| crystal | space group | theory | remark | result |
|---|---|---|---|---|
| CuInSiGeO6 | R3 | HISS | - | unit cell volume (hexagonal axes, 30 atoms) 275.1 Å³ |
| Pd3Tl2S2 | R-3m | PET-OMAD-S (machine-learned potential) | - | cell volume (hexagonal axes, 21 atoms) 407.0 Å³ |
| CoPtNi2 | P4mm | EAM (force field) | - | unit-cell volume 46.98 Å³; number of formula units Z 1 |
| Ti5O8(SO4)2 | I222 | HSE06 hybrid DFT | - | unit cell volume (Z = 2) 794.9 Å³ |
| Rb2NbCl6 | I4/mmm | r²SCAN+rVV10 | - | unit-cell volume 494.1 Å³; number of formula units Z 2 |
| Zr4AuAg | P4/mmm | r2SCAN meta-GGA | - | volume of the unit cell 127.3 Å³; number of formula units Z 1; volume per atom 21.21 Å³ |
| SrMgIn2Ga2 | P-3m1 | PET-OMat-S (machine-learned potential) | - | unit cell volume 149.0 Å³; number of atoms in the cell 6 |
| BaZn2(BO3)2 | P212121 | r2SCAN meta-GGA | - | cell volume V 555.7 Å³; number of atoms in the cell 44 |
| Mn2FeCl6 | Pbcn | r²SCAN+U | - | volume of the conventional unit cell 783.7 Å³; number of formula units Z 4; volume per atom 21.77 Å³ |
| AgBI4 | Aea2 | r²SCAN+rVV10 | - | unit cell volume (Z = 4) 855.1 Å³; volume per atom 35.63 Å³ |
| IrCuGa2 | Fm-3m | r2SCAN meta-GGA | - | unit cell volume (16 atoms) 218.6 Å³ |
| Rb2Ga2As2O | C2/m | PBEsol+D3(BJ) | - | unit cell volume (Z = 2) 319.9 Å³; volume per atom 22.85 Å³ |
| K2Be(SO4)2 | P-4 | HSE06 hybrid DFT | - | volume of the conventional unit cell 196.7 Å³; number of atoms in the cell 13 |
| Li2CrO3 | C2/m | PET-OMat-S (machine-learned potential) | not the ground state | volume of the unit cell 209.3 Å³; number of formula units Z 4 |
| LuCuAl2 | Cmcm | r2SCAN meta-GGA | - | unit cell volume (16 atoms) 274.4 Å³ |
| In5GaP3Sb3 | P3m1 | DFT (PBEsol) | - | volume of the unit cell (Z = 1) 346.3 Å³ |